| Compound | Space group | System | Theory | Result |
|---|---|---|---|---|
| cubic Pd₆In₂B | Fm3̄m, #225 | - | PET-MAD-S 1.6 (machine-learned potential) | lowest optical phonon at the zone centre (negative if imaginary) 68.68 cm⁻¹ |
| orthorhombic AgTiB | Cmcm, #63 | +2.4% isotropic strain within the (100) plane | r2SCAN meta-GGA | lowest optical phonon at the zone centre (negative if imaginary) 135.8 cm⁻¹ |
| tetragonal ordered TiAgCuIn₀.₅Al₀.₅ | P4̄m2, #115 | - | DFT (PBEsol) | lowest optical phonon at the zone centre (negative if imaginary) 40.06 cm⁻¹; resistivity from phonons at 300 K (in the basal plane) 25.70 μΩ cm; resistivity from phonons at 300 K (along c) 24.59 μΩ cm; electron-phonon coupling constant λ 0.310; electrons' mean free path at 300 K 5.536 nm |
| monoclinic ordered Ba₁.₅Sr₀.₅ZnBiSb | Pm, #6 | - | DFT (PBEsol) | lowest optical phonon at the zone centre (negative if imaginary) 32.57 cm⁻¹ |
| tetragonal AlZn₃Rh₄ | I4/mmm, #139 | - | r2SCAN meta-GGA | lowest optical phonon at the zone centre (negative if imaginary) 132.3 cm⁻¹ |
| Ga4AsPSb2 | I-4 | +0.5% uniaxial strain along [100] | B3LYP | lowest optical phonon at the zone centre (negative if imaginary) 75.18 cm⁻¹ |
| rhombohedral ordered BaGa₀.₅Al₀.₅ | R3m, #160 | - | DFT (PBEsol) | lowest optical phonon at the zone centre (negative if imaginary) 52.11 cm⁻¹ |
| monoclinic AuSr₂N | P2₁/m, #11 | - | PET-OMat-S (machine-learned potential) | lowest optical phonon at the zone centre (negative if imaginary) 41.34 cm⁻¹ |
| tetragonal ordered Zr₀.₅Ti₀.₅NiCuIn | P4̄m2, #115 | - | MACE-MPA-0 (machine-learned potential) | lowest optical phonon at the zone centre (negative if imaginary) 18.04 cm⁻¹ |
| 1T-NbTe2 | P-3m1 | at 0.5 GPa | HSE06+D3(BJ) | lowest optical phonon at the zone centre (negative if imaginary) 123.5 cm⁻¹ |
| cubic PbV₃ | Pm3̄n, #223 | lattice fixed to that of V₃Pt | HSE06 hybrid DFT | lowest optical phonon at the zone centre (negative if imaginary) 88.92 cm⁻¹ |
| monoclinic ordered K₀.₅Na₀.₅TlI₂ | P2/m, #10 | ε = +3% along [100], all other strain components zero | r2SCAN meta-GGA | lowest optical phonon at the zone centre (negative if imaginary) 22.89 cm⁻¹; mean electronic relative permittivity 3.784; long-wavelength refractive index (mean over directions) 1.945 |
| VSb2 | I4/mcm | -2% biaxial strain in the (110) plane | DFT (PBEsol) | lowest optical phonon at the zone centre (negative if imaginary) 110.4 cm⁻¹ |
| TlTeS | P1 | +2.25% biaxial strain in the (001) plane | r2SCAN meta-GGA | lowest optical phonon at the zone centre (negative if imaginary) 31.40 cm⁻¹ |
| tetragonal GaAgS₂ | - | ε_[001] = +1.5%, uniaxial | DFT-LDA | lowest optical phonon at the zone centre (negative if imaginary) 37.80 cm⁻¹ |
| Nb4CuGa | I422 | - | HISS | lowest optical phonon at the zone centre (negative if imaginary) 95.57 cm⁻¹ |
| tetragonal CdAgNaGeSe₄ | I4̄, #82 | - | HSE06 hybrid DFT | lowest optical phonon at the zone centre (negative if imaginary) 33.59 cm⁻¹ |
| trigonal ordered Hg₀.₁₂₅Zn₀.₈₇₅S | P3m1, #156 | - | DFT (PBEsol) | lowest optical phonon at the zone centre (negative if imaginary) 23.31 cm⁻¹ |
| orthorhombic Al₄NP₃ | Amm2, #38 | - | DFT (PBEsol) | lowest optical phonon at the zone centre (negative if imaginary) 91.80 cm⁻¹ |
| cubic Li₉NS₃ | Pm3̄m, #221 | - | PET-OMat-S (machine-learned potential) | lowest optical phonon at the zone centre (negative if imaginary) 168.0 cm⁻¹; mean lattice thermal conductivity at 300 K 3.151 W/(m K); mean lattice thermal conductivity at 300 K with a single isotope of each element 3.167 W/(m K) |
| rhombohedral ordered Mg₀.₂₅Hg₀.₂₅Zn₀.₅S | R3m, #160 | -2.4% isotropic strain within the (0001) plane | PET-MAD-S 1.6+D3(BJ) (machine-learned potential) | lowest optical phonon at the zone centre (negative if imaginary) 25.33 cm⁻¹ |
| monoclinic N₂S₃O₂ | C2/c, #15 | - | HSE06+D3(BJ) | lowest optical phonon at the zone centre (negative if imaginary) 41.62 cm⁻¹ |
| Ti8In | I4/mmm | - | PET-OMat-S (machine-learned potential) | lowest optical phonon at the zone centre (negative if imaginary) 106.0 cm⁻¹ |
| hexagonal WTa₅N₆ | P6̄, #174 | - | DFT (PBEsol) | lowest optical phonon at the zone centre (negative if imaginary) 144.3 cm⁻¹; resistivity from phonons at 300 K (in the basal plane) 41.39 μΩ cm; resistivity from phonons at 300 K (along c) 50.01 μΩ cm; electron-phonon coupling constant λ 0.463; electrons' mean free path at 300 K 5.021 nm |
| tetragonal ordered ZnSn₀.₅Si₀.₅As₂ | I4̄2m, #121 | +1.6% biaxial strain parallel to (001), zero out-of-plane strain | PET-OMAD-S (machine-learned potential) | lowest optical phonon at the zone centre (negative if imaginary) 69.10 cm⁻¹ |
| tetragonal Cu₃NbMg₂ | P4/mmm, #123 | - | DFT (PBEsol) | lowest optical phonon at the zone centre (negative if imaginary) 99.47 cm⁻¹ |
| tetragonal IrKRb₂Cl₆ | I4/m, #87 | - | DFT (PBEsol) | lowest optical phonon at the zone centre (negative if imaginary) 13.36 cm⁻¹; mean electronic relative permittivity 3.061; long-wavelength refractive index (mean over directions) 1.750 |
| orthorhombic PtPd₃CoCu₅ | Pmm2, #25 | - | EAM (force field) | lowest optical phonon at the zone centre (negative if imaginary) 37.05 cm⁻¹ |
| cubic GaCuZr | F4̄3m, #216 | - | vdW-DF-cx | lowest optical phonon at the zone centre (negative if imaginary) 195.2 cm⁻¹ |
| orthorhombic Ag₂GeTe₂S | Cmc2₁, #36 | - | PET-OMat-S+D3(BJ) (machine-learned potential) | lowest optical phonon at the zone centre (negative if imaginary) 26.80 cm⁻¹ |
| CdHgZnSe3 | P3m1 | - | DFT-LDA | lowest optical phonon at the zone centre (negative if imaginary) 12.98 cm⁻¹ |
| tetradymite-type Bi2Te2Se | R-3m | +1.8% shear strain between [11-20] and [1-100] | r²SCAN+D3(BJ) | lowest optical phonon at the zone centre (negative if imaginary) 36.32 cm⁻¹ |